formula	symmetry	theory	result
Tl4TeO3	P-1	r2SCAN+rVV10	density 9.40 g/cm3; cohesive energy Ec 3.36 eV atom⁻¹
sodium cobalt oxide (Na7Co2O8)	Pm, No. 6	r²SCAN	density 2.97 g/cm3; energy above the convex hull of competing phases 81 meV atom⁻¹; cohesive energy Ec 3.72 eV atom⁻¹; electronic DOS g(EF) 0.38 per eV per atom